ZnCdS$_2$ in R3m was studied in PET-OMat-S (machine-learned potential), where its volume of the conventional unit cell (hexagonal axes) equals 277.2 Å³ and its number of formula units Z equals 3.
Lu$_2$YFr$_3$S$_6$ in C2/m was studied in GGA-PBEsol, where its volume of the conventional unit cell (Z = 2) equals 668.6 Å³ and its volume per atom equals 27.86 Å³.
CrBiNa$_2$Se$_4$ in P2/m was studied in r²SCAN, where its volume of the conventional unit cell equals 192.4 Å³, its number of formula units Z equals 1 and its volume per atom equals 24.05 Å³.
NiPdCo$_2$Mn$_4$ in Amm2 was studied in r²SCAN, where its volume of the conventional unit cell equals 203.4 Å³ and its number of atoms in the cell equals 16.
Al$_3$PSb$_2$ in Pmm2 was studied in GGA-PBEsol, where its volume of the conventional unit cell equals 311.3 Å³ and its number of formula units Z equals 2.
Within r²SCAN, CoFe$_2$Si in P4/nmm is found to have a volume of the conventional unit cell of 87.12 Å³ and a number of formula units Z of 2.
Within r²SCAN, Sn$_3$Pt$_2$Y$_3$ in P$\bar{6}$2m is found to have a volume of the conventional unit cell of 187.8 Å³ and a number of atoms in the cell of 8.
Ti$_3$Mg$_2$O$_8$ in P31c was studied in r2SCANh, where its volume of the conventional unit cell (Z = 2) equals 282.6 Å³.
Within r²SCAN, InHo in Pm$\bar{3}$m is found to have a volume of the conventional unit cell (Z = 1) of 51.46 Å³.
La$_2$SO$_6$ in C2/c was studied in GGA-PBEsol, where its volume of the conventional unit cell (Z = 4) equals 483.6 Å³.
Within r²SCAN, FeBaN$_2$ in C2/c is found to have a volume of the conventional unit cell of 261.4 Å³ and a number of formula units Z of 4.
Within GGA-PBE, monoclinic HfO2 in P21/c is found to have a volume of the conventional unit cell (Z = 4) of 137.6 Å³.
Mg4VO5 in I4/m was studied in r2SCAN+U+rVV10, where its volume of the conventional unit cell (20 atoms) equals 188.4 Å³.
Within r²SCAN, ScHf2N3 in Immm is found to have a volume of the conventional unit cell of 137.8 Å³, a number of formula units Z of 2 and a volume per atom of 11.48 Å³.
Bi$_2$Sr$_4$O in I4/mmm was studied in HSE12+SOC, where its volume of the conventional unit cell equals 439.9 Å³ and its number of atoms in the cell equals 14.
Mo$_3$WN$_4$ in P2/m was studied in PET-OMAD-S (machine-learned potential), where its volume of the conventional unit cell (8 atoms) equals 78.63 Å³.